DFT results

Crystal; Symmetry; Method; Remark; E_f [eV atom⁻¹]
Sc-Sn compound Sc3Sn; P63/mmc; HSE06 hybrid DFT; -; -0.47
Ta-W compound Ta8W; I4/mmm; SevenNet-l3i5 (machine-learned potential); -; -0.02
AlGaNAs; P3m1; r2SCAN meta-GGA; -; -0.47
Y-Au-Al compound Y2AuAl2; C2/m; r2SCAN meta-GGA; -; -0.71
PdAu5In2; Pmm2; r2SCAN-L; doubtful: it includes the strain energy of another functional's geometry; -0.19
ZnS2; Pa-3; rev-vdW-DF2; -; -0.46
K4UPu3O12; Immm; r2SCAN meta-GGA; -; -2.90
WC-type ZrTe; -; r2SCAN meta-GGA; -; -1.04
Hf-Au compound Hf2Au; I4/mmm; HSE06+D3; -; -0.47
Pt2SeS; P-4m2; r2SCAN meta-GGA; -; -0.45
Sr-Ni-Ir compound SrNi2Ir3; P6/mmm; r2SCAN meta-GGA; -; -0.16
Ba2CuSnS5; Cmc21; r2SCAN+rVV10; -; -1.31
Ba-Pt-Zn compound BaPt2Zn3; P6/mmm; r2SCAN meta-GGA; -; -0.60
Li3PuTi2Se6; C2/m; r2SCAN meta-GGA; -; -1.50
gold aluminum sulfide (AuAlS2); P42/m; PBEsol+D3(BJ); -; -0.63
bismuth ruthenium scandium oxide (Bi3RuSc2O9); P-3m1; GGA-PBEsol; -; -1.76
ordered Cd0.5Hg0.5Se0.25Te0.75; P3m1; PET-OMat-S (machine-learned potential); -; -0.31
Ba-In compound Ba3In; P63/m; revTPSS; -; -0.26
barium bismuth sulfide (BaBi2S6); P-31m; GGA-PBEsol; -; -0.33
HfTeS; P3m1; rev-vdW-DF2; -; -1.21
lead bismuth titanium oxide (Pb2Bi2Ti4O13); Imm2; r2SCANh; -; -2.43
ordered InP0.4As0.4Sb0.2; R3m; PET-MAD-S 1.6 (machine-learned potential); -; -0.32
VCr2BO6; Pnma; r2SCAN meta-GGA; -; -2.54
K4SnGeSe2Te2; Pm; PET-OMat-S+D3(BJ) (machine-learned potential); -; -0.81